Calculated properties

crystal	symmetry	functional	result
Ta2MnIn	P4/mmm	MACE-MPA-0 (machine-learned potential)	unit cell volume (4 atoms) 67.10 Å³
δ′-NbN	P63/mmc	AM05	conventional cell volume 41.49 Å³; number of formula units Z 2
SnTiNb2S8	P3m1	PBE+D3(BJ)	unit cell volume 232.5 Å³; number of formula units Z 1
MgHgZn2S4	P3m1	PBEsol	volume of the conventional unit cell 171.9 Å³; number of atoms in the cell 8
half-Heusler TiNiGe	F-43m	r2SCAN+rVV10	unit cell volume (12 atoms) 175.9 Å³
NaYbS2	R-3m	PET-OMat-S (machine-learned potential)	volume of the unit cell (hexagonal axes, Z = 3) 265.9 Å³
TaRu3	P6_3/mmc	HSEsol+SOC	cell volume (Z = 2) 112.5 Å³; volume per atom 14.06 Å³
Re	Fm-3m	LDA	cell volume 57.22 Å³; number of atoms in the cell 4; volume per atom 14.30 Å³